Simulation summary

| crystal | space group | case | theory | remark | result |
|---|---|---|---|---|---|
| amorphous Hf₀.₁₆₆₇Si₀.₁₆₆₇O₀.₆₆₆₇ | - | F interstitial defect (Fᵢ), site average at EF = Ev, μ from the F₂ molecule | HSE06 | this method failed its lab check; a learned potential made the glass; the carrier often lies away from the defect | formation energy (charge 0) -0.80 eV |
| WMoIrCu | Pmm2 | - | PET-OMat-S (machine-learned potential) | without LO-TO splitting | top optical phonon 233 cm-1 |
| monoclinic C₁₂H₁₀MgO₅S | C2/c, no. 15 | electron self-trapping | r2SCAN+rVV10 | the carrier may be free | trapping energy 0.25 eV; level below conduction band 0.72 eV; distortion energy 0.47 eV |
| orthorhombic BeZn₃Se₂Te₂ | Pmm2, no. 25 | - | SevenNet-l3i5 (machine-learned potential) | - | lowest optical phonon at the zone centre (negative if imaginary) 42.82 cm⁻¹ |